HSE06 hybrid DFT run on AlAuRh2 (space group P4/mmm) finished: computed E_g = 0.00 eV